Zr2CuAs (zirconium copper arsenide) in P21/m, monoclinic; DFT-r2SCAN; bulk elastic modulus: 142 GPa
Yb2O2(CN2) in P-3m1, trigonal; DFT-r2SCAN; bulk elastic modulus: 135 GPa
intermetallic V6ZnGa in Amm2, orthorhombic; DFT-r2SCAN; bulk elastic modulus: 152 GPa
intermetallic Ti6RuZn5 in Cmmm, orthorhombic; DFT-r2SCAN; bulk elastic modulus: 139 GPa